| Formula | Symmetry | Theory | Result |
|---|---|---|---|
| Fr2K3H5 | C2/m | r2SCAN+rVV10 | m_h* (2° from c*) 0.89 mₑ; hole effective mass m_h* at 2° from [100] 2.0 mₑ; hole effective mass along the b axis 3.1 mₑ |
| ordered InSe0.75S0.25 | P63mc, #186 | r2SCAN+rVV10 | in-plane (ab) hole effective mass 1.9 mₑ; hole mass parallel to the c-axis 0.13 mₑ |
| C10H10O4 | P-1, #2 | r2SCAN+rVV10 | hole effective mass m_h* at 4° from [100] 1.7 mₑ; effective hole mass along a direction 17 degrees from the crystallographic b axis 12 mₑ; m_h* (15° from c*) 20 mₑ |
| Rb2S4Sn2Sr | C2/m, #12 | r2SCAN+rVV10 | hole effective mass along the b axis 0.27 mₑ; hole effective mass along [100] 1.3 mₑ; m_h* (⊥ ab plane) 14 mₑ |